Computed values

| compound | space group | system | functional | D(EF) [per eV per atom] |
|---|---|---|---|---|
| ScCo3B2 | P6/mmm | no spin | r2SCAN | 0.497 |
| Ta2WCo2B4 | No. 12 | - | PBE | 0.53 |
| Hf3CoCu2Al3 | No. 189 | - | r2SCAN | 0.578 |
| Y3Mn4ZnGa | No. 12 | - | r2SCAN+rVV10 | 0.73 |
| Cs3Pt2Ge2Cl | No. 63 | - | r2SCAN+rVV10 | 0.19 |
| NiRhO3 | No. 148 | - | r2SCAN | 0.418 |
| Y3Mn4ZnAl | No. 12 | - | r2SCAN+rVV10 | 0.635 |